Q: What does DFT (r2SCAN) give for NdThGeTaO<sub>8</sub> (I-4, No. 82)?
A: The conventional cell volume is 315.6 Å³ and the number of atoms in the cell is 24.

Task: estimate the DFT (r2SCAN) result for LiMnTe<sub>2</sub> (Fd-3m, No. 227).
Answer: cell volume (64 atoms) 1536 Å³ and volume per atom 24.00 Å³

Task: estimate the DFT (r2SCAN) result for Ba<sub>2</sub>Pt<sub>4</sub>Ga<sub>3</sub>Sb (P-4m2, No. 115).
Answer: cell volume V (Z = 1) 217.7 Å³

Q: What does r2SCAN+rVV10 give for K<sub>2</sub>Cu<sub>2</sub>TiS<sub>4</sub> (P4<sub>2</sub>/mcm, No. 132)?
A: The unit-cell volume is 384.5 Å³ and the number of formula units Z is 2.

Q: What does PET-OMat-S+D3(BJ) (machine-learned potential) give for Ca<sub>4</sub>AsPO (I4mm, No. 107)?
A: The unit cell volume (Z = 2) is 303.3 Å³.

Task: estimate the DFT (r2SCAN) result for Sc<sub>6</sub>MnPd<sub>5</sub> (Immm, No. 71).
Answer: unit cell volume (24 atoms) 436.1 Å³

Q: What does vdW-DF3-opt2 give for Ti<sub>5</sub>Ru (P4/mmm, No. 123)?
A: The unit cell volume (6 atoms) is 95.93 Å³.

Task: estimate the r2SCAN+rVV10 result for CaZn2Te3 (Cc).
Answer: cell volume V (Z = 4) 779.3 Å³

Q: What does DFT (r2SCAN) give for Ti<sub>2</sub>MoReRh<sub>2</sub>C<sub>3</sub> (P6<sub>3</sub>mc, No. 186)?
A: The unit-cell volume is 208.6 Å³ and the number of atoms in the cell is 18.

Task: estimate the r2SCAN+rVV10 result for Rb<sub>6</sub>PdGe<sub>4</sub>Cl<sub>24</sub> (C2/m, No. 12).
Answer: conventional cell volume 2003 Å³ and number of formula units Z 2

Q: What does r2SCAN+rVV10 give for YInSe<sub>3</sub> (R3m, No. 160)?
A: The unit cell volume (hexagonal axes) is 429.1 Å³ and the number of atoms in the cell is 15.

Q: What does DFT (r2SCAN) give for Y2S2Te (Immm)?
A: The unit-cell volume (Z = 2) is 303.0 Å³ and the volume per atom is 30.30 Å³.

Task: estimate the CHGNet 0.3.0 (machine-learned potential) result for Hf2SeSF4 (P4/mmm).
Answer: cell volume 353.5 Å³ and number of atoms in the cell 16

Task: estimate the DFT-PBEsol result for Nb<sub>6</sub>Pt<sub>7</sub> (R-3m, No. 166).
Answer: cell volume V (hexagonal axes) 638.0 Å³ and number of atoms in the cell 39

Task: estimate the DFT (r2SCAN) result for KCuF<sub>5</sub> (P-1, No. 2).
Answer: volume of the conventional unit cell 192.5 Å³, number of formula units Z 2 and volume per atom 13.75 Å³

Task: estimate the DFT-PBE result for Li10Pr2Fe (Fmmm).
Answer: cell volume (Z = 4) 1097 Å³

Task: estimate the HISS result for Pb3STe2 (P-3m1).
Answer: volume of the unit cell (6 atoms) 188.5 Å³ and volume per atom 31.42 Å³

Task: estimate the r2SCAN+rVV10 result for YGaTe<sub>2</sub> (R-3m, No. 166).
Answer: conventional cell volume (hexagonal axes) 367.9 Å³ and number of formula units Z 3

Task: estimate the DFT-PBEsol result for Ga<sub>7</sub>AlP<sub>8</sub> (R3m, No. 160).
Answer: cell volume V (hexagonal axes) 967.5 Å³, number of formula units Z 3 and volume per atom 20.16 Å³

Task: estimate the DFT-PBEsol result for Hf4Fe4Au2Rh2AlIn3 (Fmm2) (remark: doubtful).
Answer: unit cell volume 1025 Å³ and number of atoms in the cell 64

Task: estimate the DFT (r2SCAN) result for In<sub>2</sub>AlGaSbAs<sub>3</sub> (Cm, No. 8).
Answer: unit cell volume 433.3 Å³, number of atoms in the cell 16 and volume per atom 27.08 Å³

Task: estimate the r2SCAN+rVV10 result for SrAg2I4 (I422).
Answer: volume of the unit cell 484.5 Å³ and number of formula units Z 2

Q: What does HSE03 give for AgCuCo2O4 (P-6m2)?
A: The unit-cell volume (8 atoms) is 82.85 Å³.

Task: estimate the MS-PBEl result for Ca<sub>2</sub>HfZrSb<sub>2</sub>P<sub>2</sub> (P2/m, No. 10).
Answer: volume of the unit cell 200.0 Å³, number of formula units Z 1 and volume per atom 25.00 Å³